BaZnPtTe$_{3}$ (space group No. 62) was studied in r2SCAN meta-GGA, where its V/N equals 30.8 Å3/atom.
The Mg vacancy ($\mathrm{V_{Mg}}$) in α-Mg$_{2}$C$_{3}$ (in the growth limit that most favours this defect) was studied in r2SCAN with HSE06 band edges, where its defect formation energy ΔH$_{D}$,q (q = -2, E$_{F}$ = E$_{V}$) equals 5.53 eV.
Within r2SCAN with HSE06 band edges, a C atom occupying an O lattice site ($\mathrm{C_{O}}$) in BaSi$_{2}$O$_{5}$ (space group No. 62) (Wyckoff site 4c, atomic coordinates 0.34, 0.25, 0.04) (remark: further charges may be stable) is found to have a FWHM at room temperature of the luminescence from hole capture by a centre of charge -1 of 0.76 eV.
Within HSE06 hybrid DFT, NaCuTiO$_{3}$ (space group No. 62) is found to have a calculated smallest valence-to-conduction band separation at the same k-point of 3.19 eV and a calculated band-gap energy (incl. SOC) of 2.93 eV.
Within r2SCAN meta-GGA, Zr6ZnAs2 (space group P-62m) is found to have a lightness in the CIE L*a*b* color space of 78, a CIELAB a* (+ red, − green) of 2, a yellowness (b*) of 7 and a C*$_{ab}$ of 7.
Sc$_{2}$MoAg (space group No. 123) was studied in r2SCAN meta-GGA, where its mean atoms-in-molecules (AIM) basin volume for Sc equals 11.7 Å3, its mean atoms-in-molecules (AIM) basin volume for Mo equals 26.6 Å3 and its mean atoms-in-molecules (AIM) basin volume for Ag equals 26.3 Å3.
Within HSE06 hybrid DFT, V$_{6}$GeAs (space group No. 200) (remark: doubtful: it includes the strain energy of another functional's geometry) is found to have a V$_{3}$Ge–V$_{3}$As mixing energy (Pm-3n endmembers as reference) of -9.844 meV atom⁻¹.
Within a dielectric-dependent hybrid with spin–orbit coupling, SrTiO3/K0.5Na0.5Nb0.5Sb0.5O3 on SrTiO3(001) (remark: this method failed a lab check: barrier for electrons) is found to have a CBO (K$_{0.5}$Na$_{0.5}$Nb$_{0.5}$Sb$_{0.5}$O$_{3}$ − SrTiO$_{3}$) of 0.703 eV.
CuCoP$_{2}$O$_{7}$ (space group No. 5) (under 16 GPa) was studied in HSE06 hybrid DFT, where its largest local spin magnetic moment μ$_{spin}$ equals 2.708 Bohr magnetons.
La$_{2}$PtAu$_{3}$Ga$_{4}$ (space group No. 115) was studied in r2SCAN meta-GGA (remark: metallic, and in good metals electrons carry most of the heat), where its ratio of bulk modulus to shear modulus equals 3.48, its longitudinal speed of sound equals 3.67 km/s, its transverse sound velocity equals 1.67 km/s, its mean sound velocity v$_{m}$ equals 1.89 km/s, its Debye temperature T$_{D}$ equals 205 K and its minimal lattice thermal conductivity (k$_{min}$) equals 0.52 W m-1 K-1.
VNiSi (space group P63/mmc) was studied in PET-OMat-S (machine-learned potential), where its formation energy equals -0.49 eV per atom.
Within r2SCAN meta-GGA, AgAuIn$_{2}$O$_{4}$ (space group No. 187) is found to have a formation energy of -1.21 eV per atom.
Within r2SCAN with spin–orbit coupling, conduction electrons in Zn$_{3}$BeSe$_{4}$ (space group No. 121) is found to have a maximum PF/τ at room temperature of 1.6 ×10¹⁰ W/(m K² s), a maximum PF/τ at 600 K of 4.4 ×10¹⁰ W/(m K² s) and a maximum PF/τ at 900 K of 8.2 ×10¹⁰ W/(m K² s).
Within PET-OMAD-S (machine-learned potential), ordered Sc$_{0.5}$Al$_{0.5}$N (space group No. 160) (+3% (0001) biaxial strain) is found to have a lowest ω$_{opt}$(Γ) (< 0 if imaginary) of 178.4 cm⁻¹, an orientation-averaged phonon thermal conductivity at room temperature of 56.89 W m-1 K-1, a lattice thermal conductivity κ$_{⊥}$ (normal to c) at room temperature of 63.09 W m-1 K-1, a lattice thermal conductivity κ$_{L}$ along c at room temperature of 44.50 W m-1 K-1 and an isotopically pure lattice thermal conductivity κ$_{pure}$ at room temperature, averaged over x, y and z of 56.93 W m-1 K-1.
Within r2SCAN+U, Ni3OF5 (space group P2/m) is found to have an electron effective mass along b of 4.5 m0 and a conduction-band effective mass along a of 11 m0.
orthorhombic IrGe(101) covered by hexagonal Mg(0001) was studied in r2SCAN+rVV10, where its separation work equals 2.52 J/m², its shortest interfacial contact distance equals 2.59 Å and its contact potential difference Φ(Mg) − Φ(IrGe) equals -1.13 eV.
Within r2SCAN+rVV10, Ra4 S6 U1 (space group R-3c, #167) is found to have a V$_{zz}$(S) of 1.16 ×10²¹ V/m², an EFG asymmetry parameter η at the S site of 0.68, a magnitude of e²qQ/h at the S site of 1.95 MHz and a highest nuclear quadrupole resonance frequency of sulfur of 1.05 MHz.
Within WC, ScInSe$_{3}$ (space group No. 11) is found to have an effective mass of electrons of 0.20 m0.
Within r2SCAN meta-GGA, Y$_{2}$IrAgGa$_{4}$ (space group No. 38) is found to have an unscreened intraband plasma energy of 3.80 eV, a lowest unscreened intraband plasma energy over electric-field directions of 3.10 eV, a lowest-energy plasmon of 14.32 eV, a solar absorptivity of the opaque material of 46 %, a T$_{lum}$ (film thickness 10 nm) of 26 % and a spectral width of the indefinite-permittivity range of 0.00 eV.
As measured, Si (Fd-3m) has a shear modulus of 63.7 GPa (300 K, sqrt(C44(C11-C12)/2) from single-crystal constants). As measured, Si (amorphous) has a Poisson's ratio of 0.22 (298 K). As measured, Si (diamond, Fd-3m) has a density of 2.329 g/cm³ (300 K) and a bulk modulus of 98 GPa. As measured, Si (phase not stated) has a Young's modulus of 165 GPa (melt-infiltrated phase in SiC/SiC composite matrix, nanoindentation). Within r2SCAN meta-GGA, Si clathrate V is found to have a rigidity modulus of 49.9 GPa, a Young modulus of 125 GPa, a Poisson ratio of 0.25, a density ρ of 2.00 g/cc, a K of 82.3 GPa and a universal anisotropy factor A$_{U}$ of 0.00.
Within r2SCAN meta-GGA, Hf$_{2}$Zr$_{2}$C$_{3}$O (space group No. 166) is found to have a calculated band-gap energy (incl. SOC) of 0.00 eV.
ScZnAl$_{2}$ (space group No. 123) was studied in r2SCAN meta-GGA, where its small-sphere absorption in water over the 400–700 nm range equals 12 μm²/μm³ and its small-sphere absorption in water over the 700–1350 nm range equals 5.9 μm²/μm³.
Within r2SCAN meta-GGA, a (100)-oriented film of Ir$_{2}$CoZn (~9 Å thick, outermost Co replaced by Mn) (remark: doubtful) is found to have a workfunction of 4.76 eV.
Within r2SCAN meta-GGA, A15 Nb$_{3}$Te (at 600 kelvin) is found to have a cubic anharmonicity of the forces at classical thermal amplitudes as a percentage of the harmonic term of 17, a four-phonon scattering as a percentage of all scattering of heat-carrying phonons of 18 and a percentage of lattice thermal conductivity from wave-like tunnelling of 4.